Calculated properties

[DFT (LDA)] SnHf2C MAX phase in #194: unit cell volume (Z = 2) = 132.3 Å³